First-principles data

r2SCAN+rVV10 run on Ca4ScTe5 (I4/mmm) (remark: metallic, and in good metals electrons carry most of the heat) finished: ratio of bulk modulus to shear modulus = 1.54, speed of longitudinal sound waves = 4.29 km/s, transverse elastic wave velocity v_t = 2.53 km/s, mean sound velocity v_m = 2.81 km/s, T_D = 268 K, glass limit of κ_lat = 0.54 W/m·K
DFT (r2SCAN) run on Ir4P3Sr (P4/mmm) (remark: metallic, and in good metals electrons carry most of the heat) finished: ratio of bulk modulus to shear modulus = 2.21, speed of longitudinal sound waves = 4.41 km/s, transverse elastic wave velocity v_t = 2.34 km/s, mean sound velocity v_m = 2.62 km/s, T_D = 304 K, glass limit of κ_lat = 0.77 W/m·K
DFT (r2SCAN) run on La8Si2Zn (C2/m) (remark: metallic, and in good metals electrons carry most of the heat) finished: ratio of bulk modulus to shear modulus = 3.31, speed of longitudinal sound waves = 2.86 km/s, transverse elastic wave velocity v_t = 1.33 km/s, mean sound velocity v_m = 1.49 km/s, T_D = 143 K, glass limit of κ_lat = 0.32 W/m·K
DFT (r2SCAN) run on InMg3Y2 (Fmmm) (remark: metallic, and in good metals electrons carry most of the heat) finished: ratio of bulk modulus to shear modulus = 1.39, speed of longitudinal sound waves = 4.94 km/s, transverse elastic wave velocity v_t = 2.99 km/s, mean sound velocity v_m = 3.30 km/s, T_D = 333 K, glass limit of κ_lat = 0.69 W/m·K
r2SCAN+rVV10 run on matlockite-type BaBrF (P4/nmm) finished: ratio of bulk modulus to shear modulus = 2.18, speed of longitudinal sound waves = 3.72 km/s, transverse elastic wave velocity v_t = 1.98 km/s, mean sound velocity v_m = 2.22 km/s, T_D = 226 K, glass limit of κ_lat = 0.50 W/m·K
r2SCAN+U run on Fe(TeO3)F (P21/c) finished: ratio of bulk modulus to shear modulus = 1.74, speed of longitudinal sound waves = 4.85 km/s, transverse elastic wave velocity v_t = 2.77 km/s, mean sound velocity v_m = 3.08 km/s, T_D = 385 K, glass limit of κ_lat = 1.0 W/m·K
r2SCAN+rVV10 run on P2Pt3S8 (P-3m1) finished: ratio of bulk modulus to shear modulus = 1.81, speed of longitudinal sound waves = 2.52 km/s, transverse elastic wave velocity v_t = 1.42 km/s, mean sound velocity v_m = 1.58 km/s, T_D = 164 K, glass limit of κ_lat = 0.36 W/m·K
r2SCAN+rVV10 run on C13H7CdNO5 (P-1) finished: ratio of bulk modulus to shear modulus = 2.48, speed of longitudinal sound waves = 4.16 km/s, transverse elastic wave velocity v_t = 2.13 km/s, mean sound velocity v_m = 2.39 km/s, T_D = 331 K, glass limit of κ_lat = 1.0 W/m·K
r2SCAN+rVV10 run on GeNi5S2 (I4/mmm) (remark: metallic, and in good metals electrons carry most of the heat) finished: ratio of bulk modulus to shear modulus = 1.50, speed of longitudinal sound waves = 4.35 km/s, transverse elastic wave velocity v_t = 2.59 km/s, mean sound velocity v_m = 2.87 km/s, T_D = 359 K, glass limit of κ_lat = 0.94 W/m·K
DFT (r2SCAN) run on AsPdSc (Pnma) (remark: metallic, and in good metals electrons carry most of the heat) finished: ratio of bulk modulus to shear modulus = 2.18, speed of longitudinal sound waves = 5.37 km/s, transverse elastic wave velocity v_t = 2.86 km/s, mean sound velocity v_m = 3.20 km/s, T_D = 370 K, glass limit of κ_lat = 0.93 W/m·K
r2SCAN+rVV10 run on Ca2LaSe4Y (P2/m) (remark: metallic, and in good metals electrons carry most of the heat) finished: ratio of bulk modulus to shear modulus = 1.66, speed of longitudinal sound waves = 4.85 km/s, transverse elastic wave velocity v_t = 2.80 km/s, mean sound velocity v_m = 3.11 km/s, T_D = 314 K, glass limit of κ_lat = 0.67 W/m·K
r2SCAN+U run on Ba4FeO9Rh2 (P321) finished: ratio of bulk modulus to shear modulus = 2.18, speed of longitudinal sound waves = 5.24 km/s, transverse elastic wave velocity v_t = 2.80 km/s, mean sound velocity v_m = 3.13 km/s, T_D = 377 K, glass limit of κ_lat = 0.99 W/m·K
DFT (r2SCAN) run on Cr2K2S6U (C2/m) finished: ratio of bulk modulus to shear modulus = 1.88, speed of longitudinal sound waves = 4.38 km/s, transverse elastic wave velocity v_t = 2.44 km/s, mean sound velocity v_m = 2.72 km/s, T_D = 281 K, glass limit of κ_lat = 0.62 W/m·K
DFT (r2SCAN) run on GaMnRhTa (F-43m) finished: ratio of bulk modulus to shear modulus = 1.96, speed of longitudinal sound waves = 5.72 km/s, transverse elastic wave velocity v_t = 3.15 km/s, mean sound velocity v_m = 3.51 km/s, T_D = 435 K, glass limit of κ_lat = 1.2 W/m·K
r2SCAN+U run on C-type Ce2O3 finished: ratio of bulk modulus to shear modulus = 2.71, speed of longitudinal sound waves = 5.43 km/s, transverse elastic wave velocity v_t = 2.70 km/s, mean sound velocity v_m = 3.03 km/s, T_D = 346 K, glass limit of κ_lat = 0.89 W/m·K
r2SCAN+rVV10 run on C20H18N4 (P-1) finished: ratio of bulk modulus to shear modulus = 2.60, speed of longitudinal sound waves = 4.03 km/s, transverse elastic wave velocity v_t = 2.03 km/s, mean sound velocity v_m = 2.28 km/s, T_D = 324 K, glass limit of κ_lat = 1.0 W/m·K
r2SCAN+rVV10 run on Bi3La6Sb2Te (C2/m) (remark: metallic, and in good metals electrons carry most of the heat) finished: ratio of bulk modulus to shear modulus = 1.75, speed of longitudinal sound waves = 3.72 km/s, transverse elastic wave velocity v_t = 2.12 km/s, mean sound velocity v_m = 2.35 km/s, T_D = 213 K, glass limit of κ_lat = 0.41 W/m·K
DFT (r2SCAN) run on AgLa2Ni4Si3 (P-4m2) (remark: metallic, and in good metals electrons carry most of the heat) finished: ratio of bulk modulus to shear modulus = 3.18, speed of longitudinal sound waves = 5.04 km/s, transverse elastic wave velocity v_t = 2.37 km/s, mean sound velocity v_m = 2.67 km/s, T_D = 311 K, glass limit of κ_lat = 0.83 W/m·K
r2SCAN+U run on CoFeO12Sb4 (Cmmm) finished: ratio of bulk modulus to shear modulus = 2.01, speed of longitudinal sound waves = 7.15 km/s, transverse elastic wave velocity v_t = 3.91 km/s, mean sound velocity v_m = 4.36 km/s, T_D = 577 K, glass limit of κ_lat = 1.6 W/m·K
DFT (r2SCAN) run on Ag3La2Ni2 (C2/m) (remark: metallic, and in good metals electrons carry most of the heat) finished: ratio of bulk modulus to shear modulus = 2.94, speed of longitudinal sound waves = 3.64 km/s, transverse elastic wave velocity v_t = 1.76 km/s, mean sound velocity v_m = 1.98 km/s, T_D = 216 K, glass limit of κ_lat = 0.54 W/m·K
DFT (r2SCAN) run on Al2FeRh4Zn (P4/mmm) (remark: metallic, and in good metals electrons carry most of the heat) finished: ratio of bulk modulus to shear modulus = 1.93, speed of longitudinal sound waves = 6.25 km/s, transverse elastic wave velocity v_t = 3.46 km/s, mean sound velocity v_m = 3.86 km/s, T_D = 485 K, glass limit of κ_lat = 1.3 W/m·K
DFT (r2SCAN) run on LaMn2Si (R3m) (remark: metallic, and in good metals electrons carry most of the heat) finished: ratio of bulk modulus to shear modulus = 1.29, speed of longitudinal sound waves = 4.96 km/s, transverse elastic wave velocity v_t = 3.06 km/s, mean sound velocity v_m = 3.37 km/s, T_D = 365 K, glass limit of κ_lat = 0.82 W/m·K
DFT (r2SCAN) run on Ga2Ti2Zr (P4/mbm) (remark: metallic, and in good metals electrons carry most of the heat) finished: ratio of bulk modulus to shear modulus = 1.59, speed of longitudinal sound waves = 5.79 km/s, transverse elastic wave velocity v_t = 3.39 km/s, mean sound velocity v_m = 3.75 km/s, T_D = 431 K, glass limit of κ_lat = 1.0 W/m·K
r2SCAN+U run on CrO7SbY2 (Imma) finished: ratio of bulk modulus to shear modulus = 1.73, speed of longitudinal sound waves = 7.67 km/s, transverse elastic wave velocity v_t = 4.38 km/s, mean sound velocity v_m = 4.87 km/s, T_D = 633 K, glass limit of κ_lat = 1.7 W/m·K